InGeTe3 in P-31m; self-consistent phonons (a learned potential corrected by r2SCAN+rVV10, on DFT's structure as the potential relaxed it when warm); F_vib(300 K, SCPH, r2SCAN-corrected MLIP): -57.6 meV atom⁻¹; V(300 K) from SCPH with an ML potential corrected to r²SCAN: 32.24 A^3/atom; anharmonicity measure σ at 300 K from SCPH with an r2SCAN+rVV10-corrected potential: 0.244